DFT results

BeO [P42/mnm]
functional: DFT (LDA)
conventional cell volume (Z = 4): 55.44 Å³

η-AuSn4 [Ccce]
functional: DFT-PBE
unit cell volume (Z = 4): 522.9 Å³

tetragonal Au2Si2Y [I4/mmm]
functional: PET-OMat-S (machine-learned potential)
unit cell volume (Z = 2): 186.6 Å³

monoclinic CdMg4S6Zn [P2/m]
functional: DFT-PBEsol
cell volume V: 210.8 Å³
number of formula units Z: 1

monoclinic In5Sb [C2/m]
functional: r2SCAN+rVV10
conventional cell volume: 317.0 Å³
number of atoms in the cell: 12

MgGa6Al [P4/mmm]
functional: HSEsol
unit cell volume (8 atoms): 138.6 Å³
volume per atom: 17.33 Å³

tetragonal HfO8Si2Sn [I-4m2]
functional: DFT-PBEsol
unit cell volume (Z = 2): 257.3 Å³
volume per atom: 10.72 Å³

monoclinic O11PbTa4 [P2/c]
functional: r2SCANh
unit cell volume (32 atoms): 406.4 Å³
volume per atom: 12.70 Å³

tetragonal Mo2TaW [P4/mmm]
functional: DFT-PBEsol
volume of the conventional unit cell (Z = 1): 63.74 Å³

rhombohedral BrCa2Sb [R-3m]
functional: DFT-PBEsol
unit cell volume (hexagonal axes, Z = 3): 369.3 Å³
volume per atom: 30.78 Å³

monoclinic GeHfO8TiZr [Pm]
functional: DFT-PBEsol
unit cell volume: 219.4 Å³
number of atoms in the cell: 12

orthorhombic BNb3Si3Ta2 [Cmcm]
functional: DFT-PBE
unit cell volume: 533.9 Å³
number of formula units Z: 4
volume per atom: 14.83 Å³

monoclinic Ba8KPt4 [C2/m]
functional: DFT (r2SCAN)
cell volume V: 1216 Å³
number of formula units Z: 2

NbN [Fm-3m]
functional: vdW-DF-C09
volume of the unit cell: 85.20 Å³
number of atoms in the cell: 8

SrGa2 [P6/mmm]
functional: DFT (r2SCAN)
unit cell volume: 77.01 Å³
number of atoms in the cell: 3

trigonal Al2As2GaP [P3m1]
functional: DFT-PBEsol
unit cell volume: 131.9 Å³
number of atoms in the cell: 6

orthorhombic CoFe2MnSi4Sr2 [C222]
functional: DFT-PBEsol
volume of the conventional unit cell: 326.0 Å³
number of atoms in the cell: 20
volume per atom: 16.30 Å³

trigonal BaMnO6W [P312]
functional: hybrid DFT (HSE06)
unit cell volume: 129.2 Å³
number of formula units Z: 1

orthorhombic Ga10La3Ni [Pmmm]
functional: r2SCAN+rVV10
unit cell volume: 281.8 Å³
number of atoms in the cell: 14
volume per atom: 20.13 Å³

orthorhombic Ge2NbSi4V2 [Fmm2]
functional: hybrid DFT (HSE06)
conventional cell volume (Z = 4): 496.1 Å³

hexagonal LiNbO2 [P63/mmc]
functional: DFT-PBEsol
unit cell volume: 75.22 Å³
number of atoms in the cell: 8
volume per atom: 9.402 Å³

trigonal Mg4Nb2O9 [P-3c1]
functional: DFT-PBEsol
volume of the conventional unit cell (Z = 2): 322.5 Å³
volume per atom: 10.75 Å³

NaCuMgTe2 [P-4m2]
functional: PET-OMat-S (machine-learned potential)
volume of the conventional unit cell (Z = 1): 141.3 Å³

monoclinic Ho3Pt2 [C2/m]
functional: DFT (r2SCAN)
volume of the conventional unit cell: 479.0 Å³
number of atoms in the cell: 20

Cu2InScSe3S [P1]
functional: SevenNet-0 (machine-learned potential)
cell volume V: 194.8 Å³
number of formula units Z: 1

TeCl [C2/m]
functional: HSE06+D3(BJ)
unit cell volume (16 atoms): 449.5 Å³

rhombohedral Cu2Zn3 [R-3m]
functional: DFT (r2SCAN)
volume of the unit cell (hexagonal axes, 15 atoms): 190.7 Å³

orthorhombic MoNb [Cmmm]
functional: LAK
unit cell volume: 70.51 Å³
number of formula units Z: 2

SiO2 [Cc]
functional: Tersoff (force field)
cell volume V (24 atoms): 379.3 Å³

trigonal C3FLaLiO9Y [P3m1]
functional: DFT-PBEsol
volume of the conventional unit cell: 175.6 Å³
number of atoms in the cell: 16

rocksalt GeS [Fm-3m]
functional: rVV10
conventional cell volume: 167.0 Å³
number of atoms in the cell: 8
volume per atom: 20.87 Å³

rhombohedral BaRh2Sn [R-3m]
functional: HSE12s
unit cell volume (hexagonal axes, Z = 3): 291.4 Å³